Simulation summary

DFT-r2SCAN run on FrFeS2 (C2/c, #15) finished: mean spins with what they induce (Fe) = 4.19 μB
DFT-r2SCAN run on MgTa3Fe8 (P3m1, #156) finished: states at Fermi level with spin-orbit coupling = 0.69 per eV per atom, cohesive energy with spin-orbit coupling = 5.12 eV/atom
DFT-r2SCAN run on Hf6CrSn2 (P-62m, #189) finished: sizes of spin moments (with spin-orbit coupling, Cr) = 2.37 μB
vdW-DF3-opt1 run on ScAuS2 (P3m1) finished: volume = 20 Å³ per atom
DFT-r2SCAN run on CaY2ScSe4 (P2/m) finished: absorption of a small sphere in water (400 to 700 nm) = 30 μm²/μm³, absorption of a small sphere in water (700 to 1350 nm) = 18 μm²/μm³
r²SCAN+U run on Na2FeH2F8 (C2/m) finished: energy above hull = 0.0 meV/atom, density = 3.01 g/cm³
DFT-r2SCAN run on RhIn3 (P42/mnm, #136) finished: elastic constant (C11) = 162 GPa, elastic constant (C12) = 57.8 GPa, elastic constant (C13) = 61.4 GPa, elastic constant (C33) = 115 GPa, elastic constant (C44) = 54.6 GPa, elastic constant (C66) = 54.2 GPa
DFT-r2SCAN run on CuBe8Al7Si8N24 (P1, #1) finished: shear modulus = 143 GPa, Young's modulus = 352 GPa